Ti7O6N2 (No. 225) was studied in r²SCAN, where its bulk modulus B equals 233 GPa.